| formula | symmetry | case | method | remark | result | experiment |
|---|---|---|---|---|---|---|
| CsNdTa2O7 | P4/mmm | electrons | HSE06 | - | Seebeck coefficient at 900 K (doping 1e+18 per cm³) -578 μV/K; Seebeck coefficient at 900 K (doping 1e+19 per cm³) -380 μV/K; Seebeck coefficient at 900 K (doping 1e+20 per cm³) -189 μV/K; Seebeck coefficient at 900 K (doping 1e+21 per cm³) -55 μV/K | - |
| P63mc GaN(11-20) on P42/nmc HfO2(100) | - | - | r²SCAN+rVV10 | - | work of separation 1.38 J/m²; shortest distance across 1.90 Å; interface dipole 1.25 eV | - |
| cubic Fr2NaRuF6 | Fm-3m | - | r²SCAN shifted to the HSE06 gap | - | refractive index at long wavelengths 1.61; electronic permittivity 2.59; refractive index at 589 nm 1.62; onset of direct absorption at 1 per μm 6.46 eV; calculated onset above band gap 3.80 eV; onset of direct absorption at 10 per μm 6.97 eV | - |
| monoclinic NaCaGeO3(OH) | P2_1 | - | r2SCAN | - | mean electron effective mass 0.45 electron masses | - |
| monoclinic Pd6CuIn3 | P2_1/m | - | r2SCAN | - | plasma frequency 5.28 eV; rms Fermi velocity 7.36 ×10⁵ m/s; resistivity times mean free path 13.4 ×10⁻¹⁶ Ω m²; lowest plasma frequency 4.55 eV; highest plasma frequency 6.02 eV; resistivity times mean free path along best axis 10.2 ×10⁻¹⁶ Ω m² | - |
| trigonal CoAu2In2 | P3m1 | - | PET-OMat-S (machine-learned potential) | - | bulk modulus 85 GPa | - |
| tetragonal ordered MgSn0.5Si0.5P2 | I-4 | As on the Si site (As_Si) | r²SCAN with HSE06 band edges | - | transition level above valence band (+1/0) 1.59 eV; transition level below conduction band (+1/0) 0.75 eV; transition level above valence band (0/-1) 2.02 eV; transition level below conduction band (0/-1) 0.33 eV | - |
| rhombohedral BiScO3 | R3c | - | r2SCAN | signs depend on the cell's orientation | ions' part of the Pockels coefficient (r33) 11.2 pm/V; ions' part of the Pockels coefficient (r13) 8.76 pm/V; ions' part of the Pockels coefficient (r51) 8.06 pm/V; ions' part of the Pockels coefficient (r22) 2.52 pm/V | - |
| monoclinic MnAsS4 | C2/m | - | r²SCAN+rVV10 | - | elastic constant (C11) 34.8 GPa; elastic constant (C12) 12.7 GPa; elastic constant (C13) 17.1 GPa; elastic constant (C22) 147 GPa; elastic constant (C23) 31.8 GPa; elastic constant (C33) 164 GPa | - |
| Fe3Pd6Au | P21/m | - | r2SCAN | - | site moments (Au) 0.04 μB | - |
| Ca4MgZn | P4/mmm | - | r2SCAN | - | colour CIELAB (L*) 86; colour CIELAB (a*) 5; colour CIELAB (b*) 14; colour CIELAB (C*) 15 | - |
| triclinic Ag2VO2(AsO4) | P-1 | O self-interstitial (O_i), in the growth limit that most favours this defect | r²SCAN with HSE06 band edges | - | formation energy with Fermi level at valence band top (charge -1) 3.94 eV; formation energy with Fermi level at valence band top (charge -2) 5.77 eV | - |
| Nb3MoRu2 | Cmmm | - | r2SCAN | - | reflectance (450 nm) 61 %; reflectance (550 nm) 64 %; reflectance (633 nm) 62 %; reflectance (650 nm) 62 % | - |
| ramsdellite MnO2 | Pnma | - | r²SCAN+U | - | energy above hull 0.0 meV/atom; density 4.83 g/cm³ | density = 4.83 g/cm³ (ramsdellite, measured specific gravity) |
| monoclinic KSmPdO3 | C2/m | temp. 300 K | r2SCAN | - | lattice thermal conductivity (a) 5.3 W/(m K); lattice thermal conductivity (b) 5.2 W/(m K); lattice thermal conductivity (c) 1.7 W/(m K) | - |
| CaAs2 | Cmcm | - | r2SCAN | - | interband ε2 (0.5 eV) 27; interband ε2 (0.75 eV) 24; interband ε2 (1 eV) 18; interband ε2 (1.25 eV) 13; interband ε2 (1.5 eV) 13; interband ε2 (2 eV) 7.2 | - |
| monoclinic Sn3WO6 | C2/c | interstitial Br atom (Br_i) | r²SCAN+rVV10, against HSE06's band edges | - | defect's donor level, below the conduction-band bottom 1.20 eV; defect's acceptor level, above the valence-band top 1.45 eV; defect's deepest level, from the nearer band edge 1.20 eV | - |
| monoclinic CsSe2 | C2/c | - | r²SCAN+rVV10 | - | reflectance (450 nm) 21 %; reflectance (550 nm) 25 %; reflectance (633 nm) 23 %; reflectance (650 nm) 22 % | - |
| rhombohedral CsBaN3O6 | R3 | - | r2SCAN | - | lowest optical phonon at the zone centre (negative if imaginary) 39.69 cm⁻¹; mean electronic relative permittivity 2.349; long-wavelength refractive index (mean over directions) 1.532; birefringence (extraordinary less ordinary index) 0.034 | - |
| orthorhombic Sc3RhZn2 | Cmmm | - | r2SCAN | - | nearest neighbours (Sc–Rh) 2.77 Å; nearest neighbours (Sc–Zn) 2.86 Å | - |
| triclinic Cs4MnAs2S8 | P-1 | - | r²SCAN+rVV10 | - | energy above hull 5 meV/atom; cohesive energy 3.45 eV/atom; density 3.57 g/cm³ | - |
| GaAs | - | complex of Sn on the Ga site and a Ga-on-As antisite defect (Sn_Ga–Ga_As) | r2SCAN | Ga_As–Sn_Ga(0) can rearrange into a lower defect; Ga_As–Sn_Ga(-1) can rearrange into a lower defect | transition level above valence band (0/-1) 0.23 eV | - |
| Ba2Sr2Fe4O11 | Cmmm | at 600 K | r²SCAN+U | metallic, and in good metals electrons carry most of the heat; the lattice part leaves out scattering by electrons, so may be too high | lattice thermal conductivity 2.2 W/(m K); isotopically pure lattice thermal conductivity 2.2 W/(m K); lattice thermal conductivity in 100 nm grains 1.9 W/(m K); lattice thermal diffusivity 0.70 mm²/s; isochoric heat capacity 3.10 MJ/(m³ K); heat capacity weighted anharmonic linewidth percent of frequency 7.3 | - |
| elpasolite-type (NH4)2NaInF6 | - | n-type carriers | HSE06+SOC | - | Seebeck coefficient at 600 K (doping 1e+18 per cm³) -507 μV/K; Seebeck coefficient at 600 K (doping 1e+19 per cm³) -311 μV/K; Seebeck coefficient at 600 K (doping 1e+20 per cm³) -134 μV/K | - |